DFT results

crystal, functional, remark, result
Tl(0001) on Ga2O3(0001) (corundum structure), r2SCAN+rVV10 with HSE06 band edges, -, n-type SBH 1.17 eV
IrGe/Ga2AsP(001) interface, r2SCAN with HSE06 band edges, this method failed a lab check: a barrier's change between two contacts on one III–V crystal; this method failed a lab check: a barrier's change between two nitrides or other such compounds on Si or Ge, n-type SBH 1.27 eV; p-type SBH 0.54 eV
tetragonal TiAl(110)/orthorhombic AgCuS(010) Schottky contact, r2SCAN+rVV10 with HSE06 band edges, this method failed a lab check: a barrier's change between two metals on one substrate, n-type SBH 0.0627 eV; p-type SBH 1.07 eV
Pd3Sn/3C-SiC(001) interface, r2SCAN with HSE06 band edges, this method failed its lab check, n-type SBH 0.82 eV; p-type SBH 1.40 eV
cubic Co(111)/hexagonal BN(0001) Schottky contact, r2SCAN+rVV10 with HSE06 band edges, this method failed a lab check: a barrier's change between two metals on one substrate, n-type SBH 2.37 eV; p-type SBH 3.15 eV
LaPd3 on 6H-SiC(0001), r2SCAN with HSE06 band edges, this method failed its lab check, n-type SBH 1.14 eV; p-type SBH 1.76 eV
IrTe2/6H-SiC(0001) interface, r2SCAN with HSE06 band edges, this method failed its lab check, n-type SBH 1.05 eV; p-type SBH 1.86 eV
Fm-3m PtIn2(111) on P63/mmc InSe(0001), r2SCAN+rVV10 with HSE06 band edges, this method failed a lab check: a barrier's change between two metals on one substrate, n-type SBH -0.280 eV; p-type SBH 1.40 eV
trigonal Ag2F(10-10)/cubic Cu3TaS4(110) Schottky contact, r2SCAN+rVV10 with HSE06 band edges, this method failed a lab check: a barrier's change between two metals on one substrate, n-type SBH 1.27 eV; p-type SBH 1.58 eV
a-LaScO3 deposited on 4H-SiC, r2SCAN with hybrid band edges, a learned potential made the glass; this method failed a lab check: barrier for electrons, conduction band discontinuity ΔEc (positive if higher in LaScO3) 0.03 eV
Cu(111) contact to monolayer MoSe2, r2SCAN+rVV10 with HSE06 band edges, "this method failed a lab check: a barrier's change between two contacts, against spectra", n-type SBH 0.588 eV; p-type SBH 1.22 eV
"R-3c Zr3O(0001) on P-3m1 MgBr2(0001), fit 2", r2SCAN+rVV10 with HSE06 band edges, this method failed a lab check: a barrier's change between two metals on one substrate, n-type SBH 0.673 eV; p-type SBH 4.79 eV